{"formula": "TiMn2", "sg": "P63/mmc", "xc": "DFT (r2SCAN)", "absorption of a small sphere in water (400 to 700 nm) [μm²/μm³]": 11, "absorption of a small sphere in water (700 to 1350 nm) [μm²/μm³]": 3.4}
{"formula": "tetragonal Pd₆SnBi₂", "sg": "I4mm", "xc": "DFT (r2SCAN)", "formation energy [eV per atom]": -0.4}
{"formula": "Au14SnSb", "sg": "Amm2", "xc": "DFT (r2SCAN)", "states at the Fermi level per eV per atom of its element (Au 5d)": 0.092, "states at the Fermi level per eV per atom of its element (Sn 5s)": 0.049, "states at the Fermi level per eV per atom of its element (Sn 5p)": 0.55, "states at the Fermi level per eV per atom of its element (Sb 5s)": 0.058, "states at the Fermi level per eV per atom of its element (Sb 5p)": 0.60}
{"formula": "MnCu3Zn12", "sg": "P4/mmm", "xc": "DFT (r2SCAN)", "elastic constant (C11) [GPa]": 147, "elastic constant (C12) [GPa]": 80.8, "elastic constant (C13) [GPa]": 101, "elastic constant (C33) [GPa]": 130, "elastic constant (C44) [GPa]": 68.8, "elastic constant (C66) [GPa]": 63.7}
{"formula": "orthorhombic RhPd₅", "sg": "Cmmm", "xc": "r2SCAN+D3(BJ)-ATM", "density of states within about 0.2 eV of the Fermi level [states/eV per atom]": 1.925}
{"formula": "(0001) hexagonal CrNb₃S₆ surface", "sg": "P6₃22", "case": "top layer a half-occupied layer of Cr, then 3 S", "xc": "DFT (r2SCAN)", "tensile surface stress averaged over directions [N/m]": -0.5}
{"formula": "trigonal Ti₃C₂", "sg": "P-3m1", "xc": "DFT (r2SCAN)", "density [g/cm³]": 4.612, "mean distance to the nearest neighbour [Å]": 2.097, "lattice constant a [Å]": 3.088, "lattice constant c [Å]": 7.308, "mean distance from the Ti site to its first shell of neighbours [Å]": 2.136}
{"formula": "tetragonal Zr₃Ni₄As₄", "sg": "I-42m", "xc": "hybrid DFT (HSE06)", "calculated least direct gap [eV]": 1.23, "calculated band gap with spin-orbit coupling [eV]": 0.83}
{"formula": "trigonal BeZn₂Te₃", "sg": "P3m1", "xc": "DFT (r2SCAN)", "formation energy [eV per atom]": -0.5}
{"formula": "Pt2Be2Tl", "sg": "I4/mmm", "case": "(001) surface", "xc": "DFT (r2SCAN)", "surface energy [J/m²]": 0.3}
{"formula": "monoclinic Sr₂CaWO₆", "sg": "P2₁/c", "case": "holes", "xc": "HSE06 + SOC", "remark": "The holes are so heavy that they may hop rather than move in bands, which the calculation assumes", "highest power factor over relaxation time (300 K) [×10¹⁰ W/(m K² s)]": 12}
{"formula": "monoclinic LaV₃O₉", "sg": "P2₁/m", "xc": "DFT (r2SCAN)", "lattice thermal conductivity along a at 300 K by the Boltzmann equation in r2SCAN [W/(m K)]": 1.69, "lattice thermal conductivity along b at 300 K by the Boltzmann equation in r2SCAN [W/(m K)]": 2.81, "lattice thermal conductivity along c at 300 K by the Boltzmann equation in r2SCAN [W/(m K)]": 1.96, "free path beyond which half of the heat is carried at 300 K by the Boltzmann equation in r2SCAN [nm]": 9.9, "mean lattice thermal conductivity with one isotope of each element at 300 K by the Boltzmann equation in r2SCAN [W/(m K)]": 2.12, "share of the heat-carrying phonons' scattering that is by four-phonon collisions at 300 K by the Boltzmann equation in r2SCAN [%]": 12.5}
{"formula": "Ba2MgAu6Al", "sg": "R-3m", "case": "(11-20) surface, 10.3 Å film", "xc": "hybrid DFT (HSE06)", "remark": "doubtful: it includes the strain energy of another functional's geometry", "surface energy [J/m²]": 0.6}
{"formula": "rhombohedral La₃YO₆", "sg": "R-3", "case": "Zr substitutional on La (Zr_La)", "xc": "r2SCAN with HSE06 band edges", "zero phonon line (hole capture at charge 0) [eV]": 4.94, "relaxation energy (hole capture at charge 0) [eV]": 0.99, "mean phonon energy (hole capture at charge 0) [meV]": 59, "lower bound on the Huang Rhys factor (hole capture at charge 0)": 16.7, "classical barrier to nonradiative capture (hole capture at charge 0) [eV]": 3.94, "emission peak if radiative (hole capture at charge 0) [eV]": 3.95}
{"formula": "Sr3Ag2Br8", "sg": "C2/m", "xc": "r2SCAN+rVV10", "electron mass (along b) [m_e]": 0.36, "electron mass (at 18° from a) [m_e]": 0.55, "electron mass (at 18° from the normal to the ab plane) [m_e]": 0.61}
{"formula": "monoclinic Nb₂Ti₃C₅", "sg": "C2/m", "case": "neutral antisite Nb on the Ti sublattice (Nb_Ti) (site 1 of 2), 30 atoms/cell", "xc": "DFT (r2SCAN)", "density of states within about 0.4 eV of the Fermi level [states/eV per atom]": 0.288}